Calculated properties

| Formula | Space group | Case | Theory | Remark | Result |
|---|---|---|---|---|---|
| tetragonal C₄GeMn₈Pr₄Si₃ | P4mm | - | r2SCAN+DMFT at 600 K with a fixed double counting, paramagnetic | 4f levels left out; 4f moments left out | paramagnet's gap by DMFT 0.0 eV; lasting local moment by DMFT 1.67 μB |
| hexagonal AsRuSc | P6̄2m | - | r2SCAN+DMFT at 600 K with a fixed double counting, paramagnetic | - | paramagnet's gap by DMFT 0.0 eV; mass enhancement by DMFT 1.09; electronic heat capacity coefficient γ by DMFT, per formula unit 2.0 mJ/(mol K²); largest instantaneous local moment along one axis by DMFT 1.43 μB; paramagnet's largest lasting local moment along one axis by DMFT 0.08 μB |
| tetragonal B₂FeMn₂ | P4/mbm | - | r2SCAN+DMFT at 600 K with a fixed double counting, paramagnetic | - | paramagnet's gap by DMFT 0.0 eV; largest instantaneous local moment along one axis by DMFT 2.12 μB; lasting local moment by DMFT 0.99 μB |
| MgCrAs | Amm2 | - | r2SCAN+DMFT at 600 K with a fixed double counting, paramagnetic | - | paramagnet's gap by DMFT 0.0 eV; instantaneous local moment by DMFT 4.288 μB; lasting local moment by DMFT 4.19 μB |
| hexagonal C₆CrGa₅Ta₁₂ | P6̄2m | double counting: fixed, bands: r2scan, kelvin: 600 | r2SCAN+DMFT at 600 K with a fixed double counting, paramagnetic | - | paramagnet's gap by DMFT 0.0 eV; mass enhancement by DMFT 1.19; electronic heat capacity coefficient γ by DMFT, per formula unit 27.2 mJ/(mol K²); paramagnet's largest lasting local moment along one axis by DMFT 0.70 μB; largest instantaneous local moment along one axis by DMFT 2.08 μB |
| orthorhombic Lu₃Ru | Pnma | - | r2SCAN+DMFT at 600 K with a fixed double counting, paramagnetic | - | paramagnet's gap by DMFT 0.0 eV; mass enhancement by DMFT 1.01; electronic heat capacity coefficient γ by DMFT, per formula unit 4.6 mJ/(mol K²); largest instantaneous local moment along one axis by DMFT 1.41 μB; paramagnet's largest lasting local moment along one axis by DMFT 0.04 μB |
| SrLa5Ni2N6 | P4/nmm | - | PBEsol+DMFT at 600 K with a fixed double counting, paramagnetic | - | paramagnet's gap by DMFT 0.0 eV; mass enhancement by DMFT 2.17; electronic heat capacity coefficient γ by DMFT, per formula unit 53.5 mJ/(mol K²); largest instantaneous local moment along one axis by DMFT 1.10 μB; paramagnet's largest lasting local moment along one axis by DMFT 0.50 μB |
| orthorhombic Co₃Pt | Pmmn | double counting: fixed, bands: r2scan, kelvin: 600 | r2SCAN+DMFT at 600 K with a fixed double counting, paramagnetic | - | paramagnet's gap by DMFT 0.0 eV; paramagnet's largest lasting local moment along one axis by DMFT 0.80 μB; largest instantaneous local moment along one axis by DMFT 1.62 μB |